Simulation summary

We ran r2SCAN+rVV10 with HSE06 band edges on P2/c InNbO4(110) on top of F-43m ZnS(110) and found that its valence band offset (InNbO4 relative to ZnS) is -1.89 eV and its conduction band offset (InNbO4 relative to ZnS) is -0.424 eV.
We ran r2SCAN+rVV10 with HSE06 band edges on Ima2 Ca2Ga2O5(010) on top of Pna21 ZnSiN2(010) and found that its valence band offset (Ca2Ga2O5 relative to ZnSiN2) is -0.849 eV and its conduction band offset (Ca2Ga2O5 relative to ZnSiN2) is -1.72 eV.
We ran r2SCAN+rVV10 with HSE06 band edges on Amm2 BaTiO3(010) on top of P-3m1 BaMg2As2(0001) and found that its valence band offset (BaTiO3 relative to BaMg2As2) is -3.29 eV and its conduction band offset (BaTiO3 relative to BaMg2As2) is -1.35 eV.
We ran r2SCAN+rVV10 with HSE06 band edges on C2/c Nb2O5(100) on top of P63mc AlN(11-20) and found that its valence band offset (Nb2O5 relative to AlN) is -0.775 eV and its conduction band offset (Nb2O5 relative to AlN) is -2.31 eV.
When R-3m RbNdSe2(10-14) on R-3m RbSmSe2(10-14) is calculated with r2SCAN+rVV10 with HSE06 band edges (remark: 4f levels left out), the valence band offset (RbNdSe2 relative to RbSmSe2) is -0.149 eV and the conduction band offset (RbNdSe2 relative to RbSmSe2) is -0.152 eV.
We ran r2SCAN+rVV10 with HSE06 band edges on Fm-3m NaCl(110) on top of I4/mmm Dy2O2Te(103) (remark: 4f levels left out) and found that its valence band offset (NaCl relative to Dy2O2Te) is -4.43 eV and its conduction band offset (NaCl relative to Dy2O2Te) is 0.583 eV.
We ran r2SCAN+rVV10 with HSE06 band edges on Cmcm Al2TiO5(011) on top of I-42d AgInS2(110) and found that its valence band offset (Al2TiO5 relative to AgInS2) is -2.06 eV and its conduction band offset (Al2TiO5 relative to AgInS2) is 1.20 eV.
When F-43m InP(111)B on F-43m AlAs(111)A, fit 3 is calculated with DFT-HSE06 (remark: not checked against measurements), the valence band offset (InP relative to AlAs) is 0.11 eV and the conduction band offset (InP relative to AlAs) is -0.48 eV.
We ran r2SCAN+rVV10 with HSE06 band edges on I4/mmm K2HgO2(101) on top of P63mc AlN(11-20) and found that its valence band offset (K2HgO2 relative to AlN) is -1.09 eV and its conduction band offset (K2HgO2 relative to AlN) is -3.45 eV.
We ran r2SCAN+rVV10 with HSE06 band edges on P-3m1 PtS2(0001) on top of Cmcm CaSO4(100) and found that its valence band offset (PtS2 relative to CaSO4) is 2.92 eV and its conduction band offset (PtS2 relative to CaSO4) is -4.10 eV.
When I4/mmm Ba3In2O6(001) on top of Fm-3m NaBr(100) is calculated with r2SCAN+rVV10 with HSE06 band edges, the valence band offset (Ba3In2O6 relative to NaBr) is 0.353 eV and the conduction band offset (Ba3In2O6 relative to NaBr) is -2.87 eV.
When C2/m Sb2AsS2(20-1) on top of R3m BaTiO3(11-20) is calculated with r2SCAN+rVV10 with HSE06 band edges, the valence band offset (Sb2AsS2 relative to BaTiO3) is 3.17 eV and the conduction band offset (Sb2AsS2 relative to BaTiO3) is 0.110 eV.
When C2/c Y2MoO6(010) on top of P21/c TaON(100) is calculated with r2SCAN+rVV10 with HSE06 band edges, the valence band offset (Y2MoO6 relative to TaON) is -0.66 eV and the conduction band offset (Y2MoO6 relative to TaON) is -0.40 eV.
When R-3m KTbS2(0001) on top of Cmcm Ta3N5(001) is calculated with r2SCAN+rVV10 with HSE06 band edges (remark: 4f levels left out), the valence band offset (KTbS2 relative to Ta3N5) is 0.360 eV and the conduction band offset (KTbS2 relative to Ta3N5) is 1.26 eV.
When R3c ZnSnO3(11-20) on top of Pnma GdGaO3(001) is calculated with r2SCAN+rVV10 with HSE06 band edges (remark: 4f levels left out), the valence band offset (ZnSnO3 relative to GdGaO3) is 0.214 eV and the conduction band offset (ZnSnO3 relative to GdGaO3) is -2.46 eV.
When F-43m ZnSe(110) on Fm-3m Li2S(110) is calculated with r2SCAN+rVV10 with HSE06 band edges, the valence band offset (ZnSe relative to Li2S) is 1.21 eV and the conduction band offset (ZnSe relative to Li2S) is -0.769 eV.
When P63mc InN(11-20) on top of F-43m TiCoSb(110) is calculated with r2SCAN+rVV10 with HSE06 band edges, the valence band offset (InN relative to TiCoSb) is -0.864 eV and the conduction band offset (InN relative to TiCoSb) is -1.58 eV.
When I-43d Bi4Ge3O12(110) on Fm-3m CaF2(110) is calculated with r2SCAN+rVV10 with HSE06 band edges, the valence band offset (Bi4Ge3O12 relative to CaF2) is 2.88 eV and the conduction band offset (Bi4Ge3O12 relative to CaF2) is -2.03 eV.
We ran r2SCAN+rVV10 with HSE06 band edges on Pnma SrHfO3(001) on top of P31c Ge3N4(10-10) and found that its valence band offset (SrHfO3 relative to Ge3N4) is -0.220 eV and its conduction band offset (SrHfO3 relative to Ge3N4) is 1.70 eV.
When Fd-3m Y2Ti2O7(100) on Fm-3m SrO(100) is calculated with r2SCAN+rVV10 with HSE06 band edges, the valence band offset (Y2Ti2O7 relative to SrO) is -0.673 eV and the conduction band offset (Y2Ti2O7 relative to SrO) is -0.946 eV.
When F-43m BP(110) on top of Fm-3m SrTe(100) is calculated with r2SCAN+rVV10 with HSE06 band edges, the valence band offset (BP relative to SrTe) is 0.16 eV and the conduction band offset (BP relative to SrTe) is -0.09 eV.
When P63/mmc WSe2(0001) on top of Pnma LaGaO3(110) is calculated with r2SCAN+rVV10 with HSE06 band edges, the valence band offset (WSe2 relative to LaGaO3) is 2.13 eV and the conduction band offset (WSe2 relative to LaGaO3) is -1.96 eV.
We ran r2SCAN+rVV10 with HSE06 band edges on F-43m AlP(100) on C2/c Bi2Ti4O11(100) and found that its valence band offset (AlP relative to Bi2Ti4O11) is 2.09 eV and its conduction band offset (AlP relative to Bi2Ti4O11) is 0.801 eV.
When Pcca BiGaO3(010) on top of C2/c SnNb2O6(100) is calculated with r2SCAN+rVV10 with HSE06 band edges, the valence band offset (BiGaO3 relative to SnNb2O6) is -0.99 eV and the conduction band offset (BiGaO3 relative to SnNb2O6) is -0.53 eV.
We ran r2SCAN+rVV10 with HSE06 band edges on C2/m BiSe2(100) on top of P4mm BaTiO3(100) and found that its valence band offset (BiSe2 relative to BaTiO3) is 2.35 eV.
We ran r2SCAN+rVV10 with HSE06 band edges on P63/mmc WSe2(0001) on top of P-3m1 SrMg2Sb2(0001) and found that its valence band offset (WSe2 relative to SrMg2Sb2) is -0.836 eV and its conduction band offset (WSe2 relative to SrMg2Sb2) is -0.715 eV.
We ran r2SCAN+rVV10 with HSE06 band edges on R-3 ZnSnF6(11-20) on top of Fm-3m CaO(100) and found that its valence band offset (ZnSnF6 relative to CaO) is -4.55 eV and its conduction band offset (ZnSnF6 relative to CaO) is -3.53 eV.
We ran r2SCAN+rVV10 with HSE06 band edges on R-3c AlF3(11-20) on top of Fm-3m PbSe(110), coincidence cell 2 and found that its valence band offset (AlF3 relative to PbSe) is -7.01 eV and its conduction band offset (AlF3 relative to PbSe) is 3.43 eV.
When Pm-3m ScF3(100) on top of Cmcm DyCl3(001) is calculated with r2SCAN+rVV10 with HSE06 band edges (remark: 4f levels left out), the valence band offset (ScF3 relative to DyCl3) is -3.27 eV and the conduction band offset (ScF3 relative to DyCl3) is 0.738 eV.
When I-42d CdSnAs2(100) on top of F-43m GaSb(100), coincidence cell 2 is calculated with r2SCAN+rVV10 with HSE06 band edges (remark: not checked against measurements), the valence band offset (CdSnAs2 relative to GaSb) is -0.42 eV and the conduction band offset (CdSnAs2 relative to GaSb) is -0.84 eV.
When R-3m CuCrO2(1-102) on I4/mcm Ba3TiS5(001) is calculated with r2SCAN+rVV10 with HSE06 band edges, the valence band offset (CuCrO2 relative to Ba3TiS5) is -0.669 eV and the conduction band offset (CuCrO2 relative to Ba3TiS5) is 0.387 eV.
We ran r2SCAN+rVV10 with HSE06 band edges on I4/mmm Ba2ZrO4(001) on P63/mmc YSF(10-10) and found that its valence band offset (Ba2ZrO4 relative to YSF) is 0.47 eV and its conduction band offset (Ba2ZrO4 relative to YSF) is 1.55 eV.